r²SCAN, for the best-conducting or the mean polarisation run on AuCu3-type Sn3Y finished: energy of the first plasmon for the polarisation of highest conductivity or averaged over polarisations = 13.91 eV